Simulation summary

[r2SCAN+U] CoGeIrO6 in #163: total spin moment per formula unit = 0.00 μB
[r2SCAN] K2ZrP2O8 in #147: total spin moment per formula unit = 0.00 μB
[r2SCAN] ReRh in Pnma: magnetic moment = 0.00 μB/formula unit
[r2SCAN] Ti4MgC2N3 in #194: magnetic moment = 0.00 μB/formula unit
[r2SCAN] Ta2MoN in P4/nmm: net moment = 0.00 μB per formula unit
[r2SCAN] ScLiCs2Sb2 in #115: magnetic moment per formula unit = 0.00 μB
[r2SCAN-L] Zr5Ge3 in #193: magnetic moment = 0.00 μB/formula unit
[r2SCAN+rVV10] BaTe2S in P-421m: net magnetic moment per formula unit = 0.00 μB
[r2SCAN+rVV10] SnSb4Te7 in #164: magnetic moment per formula unit = 0.00 μB
[r2SCAN] Ru2EuP2 in #139: net magnetic moment = 6.86 μB/formula unit
[HSE06] ScCu16La7O32 in #5 (remark: the magnetic order is undecided): magnetic moment = 0.00 μB per formula unit
[r2SCAN] LaCa2Ge2Si2 in #115: total magnetic moment = 0.31 μB/formula unit
[r2SCAN] KY2(CN)(CN2)3 in P21/m: magnetic moment per formula unit = 0.00 μB
[PBE] TiB2 in R-3m: net moment = 0.00 μB/formula unit
[r2SCAN] AcRuGe in P4/nmm: magnetic moment = 0.00 μB per formula unit
[HSE06] AuUC2 in #129 (remark: another spin order may be lower): magnetic moment per formula unit = 2.31 μB